Calculated properties

Q: What does r²SCAN+SOC give for Bi4LiPt3Sr2 (P-4m2, no. 115)?
A: The unit cell volume (Z = 1) is 257.3 Å³.

Task: estimate the DFT (r2SCAN) result for MnS3TlZr (Cmcm, no. 63).
Answer: cell volume (24 atoms) 538.8 Å³

Q: What does DFT (r2SCAN) give for Pt2ScY (P4/mmm, no. 123)?
A: The cell volume is 77.44 Å³ and the number of formula units Z is 1.

Q: What does r²SCAN+rVV10 give for FrHTe (Amm2, no. 38)?
A: The unit cell volume (12 atoms) is 436.9 Å³ and the volume per atom is 36.41 Å³.

Q: What does DFT (r2SCAN) give for Rb2S2Te (Cmc2_1, no. 36)?
A: The unit-cell volume (Z = 4) is 659.1 Å³.

Q: What does DFT (LDA) give for CMoNTi (P4/mmm, no. 123)?
A: The cell volume is 38.23 Å³ and the number of formula units Z is 1.

Task: estimate the r²SCAN+rVV10 result for vacancy-ordered double perovskite Rb2PdCl6 (Fm-3m).
Answer: unit cell volume 937.8 Å³ and number of formula units Z 4

Q: What does r²SCAN+D3(BJ) give for HfSnTe4 (C2/m)?
A: The volume of the unit cell (12 atoms) is 389.5 Å³.